DFT results

Calculations on FeCu₂Al₄ (space group I4/mmm) with PET-OMAD-S (machine-learned potential) yield a unit cell volume of 191.6 Å³, a number of atoms in the cell of 14 and a volume per atom of 13.68 Å³.

Calculations on ScVTa₂O₈ (space group P2) with PET-OMat-S (machine-learned potential) yield a cell volume of 140.0 Å³ and a number of atoms in the cell of 12.

Calculations on jacutingaite (Pt₂HgSe₃) with GGA-PBEsol yield a conventional cell volume (Z = 2) of 248.5 Å³.

Calculations on Cd₃Hg₃S₄Se₂ (space group P3m1) with r²SCAN yield a unit cell volume of 322.2 Å³ and a number of formula units Z of 1.